Calculated properties

BaSi₂O₂N₂ [Pbcn], point defect V_N by HSE06 => trap level Et − Ev (2+/3+) 0.65 eV, trap depth Ec − Et (2+/3+) 3.78 eV, trap level Et − Ev (1+/2+) 2.26 eV, trap depth Ec − Et (1+/2+) 2.18 eV, trap level Et − Ev (0/1+) 3.26 eV, donor ionization energy (0/1+) 1.18 eV
Li₅TaO₅ [C2/m], point defect Ta_Li, 4i position, fractional coordinates 0.29, 0, 0.15 by HSE06 (remark: further charges may be stable) => trap level Et − Ev (3+/4+) 3.29 eV, trap depth Ec − Et (3+/4+) 2.07 eV, trap level Et − Ev (2+/3+) 3.97 eV, trap depth Ec − Et (2+/3+) 1.39 eV, trap level Et − Ev (0/2+) 4.27 eV, trap depth Ec − Et (0/2+) 1.10 eV
H-type La₂Si₂O₇, point defect C_O, 2i position, fractional coordinates 0.3, 0.9, 0.98 by HSE06 (remark: further charges may be stable) => trap level Et − Ev (3+/4+) 2.81 eV, trap depth Ec − Et (3+/4+) 4.07 eV, trap level Et − Ev (2+/3+) 3.00 eV, trap depth Ec − Et (2+/3+) 3.88 eV, trap level Et − Ev (1+/2+) 3.06 eV, trap depth Ec − Et (1+/2+) 3.82 eV
1T-SnSe₂, point defect Pr_Sn by HSE06 (remark: 4f levels left out) => trap level Et − Ev (1-/1+) 0.49 eV, trap depth Ec − Et (1-/1+) 0.81 eV
SnGeS₃ [P2₁/c], point defect S_Sn by HSE06 (remark: further charges may be stable) => trap level Et − Ev (0/2+) 0.20 eV, trap depth Ec − Et (0/2+) 1.97 eV
Si₂(CN₂)N₂ [Aea2], point defect Tiᵢ by r2SCAN with HSE06 band edges => acceptor ionization energy (1-/0) 3.74 eV, trap depth Ec − Et (1-/0) 2.03 eV, trap level Et − Ev (2-/1-) 4.27 eV, trap depth Ec − Et (2-/1-) 1.50 eV
Mg3ZnSe4 [P-43m], Mg on Zn's site by DD-RSH-CAM (remark: further charges may be stable) => trap level Et − Ev (0/2+) 0.11 eV, trap depth Ec − Et (0/2+) 4.01 eV
cassiterite (SnO₂), (Ta_Sn–V_Sn) defect complex by HSE06 (remark: Ta_Sn–v_Sn can rearrange into a lower defect) => trap level Et − Ev (3-/2-) 2.20 eV, trap depth Ec − Et (3-/2-) 0.64 eV
Ag2GaBSe4 [I-4], Se vacancy by DD-RSH-CAM => trap level Et − Ev (0/2+) 0.78 eV, trap depth Ec − Et (0/2+) 1.51 eV, acceptor ionization energy (1-/0) 2.13 eV, trap depth Ec − Et (1-/0) 0.15 eV, trap level Et − Ev (2-/1-) 2.15 eV, trap depth Ec − Et (2-/1-) 0.13 eV
amorphous Hf₂Si₂N₂O₅, point defect S_O, site-averaged by HSE06 (remark: this method failed its lab check in oxides; a learned potential made the glass) => trap level Et − Ev (1+/2+) 1.63 eV, trap depth Ec − Et (1+/2+) 2.76 eV, trap level Et − Ev (0/1+) 0.71 eV, donor ionization energy (0/1+) 3.68 eV
CuGaOS [P2₁/c], point defect Fe_Cu by r2SCAN with HSE06 band edges => trap level Et − Ev (0/1+) 1.06 eV
chalcopyrite AgGaSe2 [I-42d], Ga on Ag's site by HSE06 (remark: further charges may be stable) => trap level Et − Ev (1+/2+) 1.09 eV, trap depth Ec − Et (1+/2+) 0.31 eV, trap level Et − Ev (0/1+) 1.15 eV, donor ionization energy (0/1+) 0.25 eV
Ba3P2Se8 [P21/c], As on Se's site, site 4e at 0.12 0.55 0.15 by r2SCAN+rVV10 with HSE06 band edges => trap level Et − Ev (1+/2+) 0.08 eV, trap depth Ec − Et (1+/2+) 1.95 eV, trap level Et − Ev (0/1+) 0.83 eV, donor ionization energy (0/1+) 1.21 eV, acceptor ionization energy (1-/0) 0.87 eV, trap depth Ec − Et (1-/0) 1.16 eV
amorphous Si3N4, As on Si's site, mean over sites by r²SCAN (remark: the same calculation in HSE06 failed its lab check in oxides; a learned potential made the glass) => trap level Et − Ev (0/1+) 1.61 eV, acceptor ionization energy (1-/0) 1.23 eV, trap level Et − Ev (1-/1+) 1.42 eV
Zn₂GaO₂N [Cmc2₁], point defect Si_Ga by DD-RSH-CAM => trap level Et − Ev (0/1+) 3.50 eV, donor ionization energy (0/1+) 0.03 eV
rocksalt BaO, point defect Co_Ba by r2SCAN with HSE06 band edges (remark: further charges may be stable) => trap level Et − Ev (1+/2+) 1.18 eV, trap depth Ec − Et (1+/2+) 2.15 eV
CaPdP₂O₇ [Imma], point defect F_O, Wyck. 8h, x/a = 0, y/b = 0.06, z/c = 0.7 by r2SCAN with HSE06 band edges => trap level Et − Ev (0/1+) 1.20 eV, donor ionization energy (0/1+) 1.17 eV
AgGaSiS₄ [I4̄], point defect Sn_Ga by DD-RSH-CAM => trap level Et − Ev (0/1+) 2.68 eV, donor ionization energy (0/1+) 1.60 eV, acceptor ionization energy (1-/0) 2.69 eV, trap depth Ec − Et (1-/0) 1.58 eV
Ga3AlP4 [P-43m], interstitial Ga by HSE06 (remark: further charges may be stable) => trap level Et − Ev (1+/2+) 0.62 eV, trap depth Ec − Et (1+/2+) 1.67 eV, trap level Et − Ev (0/1+) 2.25 eV, donor ionization energy (0/1+) 0.04 eV
alpha-quartz SiO2 [P3221], B on Si's site next to C on Si's site by PBE0 => acceptor ionization energy (1-/0) 3.46 eV
Li₆NBr₃ [Ibca], point defect V_Br, on the 8d position, fractional coordinates 0.25, 0.23, 0 by DD-RSH-CAM => trap level Et − Ev (0/1+) 3.37 eV, donor ionization energy (0/1+) 1.57 eV, acceptor ionization energy (1-/0) 4.02 eV, trap depth Ec − Et (1-/0) 0.92 eV
ZrSiO₄ [I4₁/amd], (P_Si–Y_Zr) defect complex by PBE0 => trap level Et − Ev (0/1+) 0.42 eV, trap level Et − Ev (2-/0) 6.25 eV
Sr₄Ta₂O₉ [P6₃/m], point defect V_O, 12i position, fractional coordinates 0.08, 0.35, 0.6 by DD-RSH-CAM => trap level Et − Ev (1+/2+) 4.45 eV, trap depth Ec − Et (1+/2+) 3.17 eV, trap level Et − Ev (0/1+) 5.27 eV, donor ionization energy (0/1+) 2.35 eV, acceptor ionization energy (1-/0) 6.71 eV, trap depth Ec − Et (1-/0) 0.91 eV
4H-SiC [P63mc], Ti on Si's site next to a vacancy of Si by r²SCAN (remark: Ti_Si–v_Si(-4) may not be converged; Ti_Si–v_Si can rearrange into a lower defect) => trap level Et − Ev (4-/3-) 2.70 eV
ternary skutterudite Rh₂Ge₃Se₃, point defect V_Se, site (0.02, 0.19, 0.33), multiplicity 18, Wyckoff letter f by r2SCAN with HSE06 band edges => acceptor ionization energy (1-/0) 0.71 eV, trap depth Ec − Et (1-/0) 0.26 eV
diamond cubic Si [Fd-3m], Bi on Si's site next to Pt on Si's site by HSE06 (remark: at or just beyond a band edge in HSE06) => trap level Et − Ev (1+/2+) -0.01 eV, trap depth Ec − Et (1+/2+) 1.16 eV
Li₅La₅Si₄N₁₂ [P4̄b2], point defect V_N, 8i position, fractional coordinates 0.03, 0.33, 0.81 by r2SCAN with HSE06 band edges => trap level Et − Ev (2+/3+) 0.97 eV, trap depth Ec − Et (2+/3+) 2.57 eV, trap level Et − Ev (1+/2+) 1.35 eV, trap depth Ec − Et (1+/2+) 2.19 eV, trap level Et − Ev (0/1+) 3.02 eV, donor ionization energy (0/1+) 0.52 eV
AgZnGaS₃ [Cm], point defect Zn_Ga by HSE06 => acceptor ionization energy (1-/0) 0.25 eV, trap depth Ec − Et (1-/0) 1.68 eV
Tl₂GeSe₃ [P1̄], point defect N_Se, 2i position, fractional coordinates 0.22, 0.97, 0.49 by r2SCAN+rVV10 with HSE06 band edges (remark: further charges may be stable) => acceptor ionization energy (1-/0) 0.09 eV, trap depth Ec − Et (1-/0) 1.51 eV
BN [P6₃/mmc], point defect C_N by HSE06 (remark: further charges may be stable; The perfect crystal gains by a distortion that a defect or a carrier set off in another calculation, so it is probably unstable at 0 K, and these numbers are for the undistorted form) => acceptor ionization energy (1-/0) 2.14 eV, trap depth Ec − Et (1-/0) 2.62 eV
Ag₂MgSiTe₄ [I4̄2m], point defect P_Si by r2SCAN+rVV10 with HSE06 band edges => trap level Et − Ev (0/1+) 0.49 eV, donor ionization energy (0/1+) 0.93 eV, acceptor ionization energy (1-/0) 0.95 eV, trap depth Ec − Et (1-/0) 0.48 eV
Hf3O3N2 [Cmcm], Al on Hf's site, site 4c at 0 0.19 0.25 by HSE06 (remark: further charges may be stable) => acceptor ionization energy (1-/0) 0.53 eV, trap depth Ec − Et (1-/0) 4.05 eV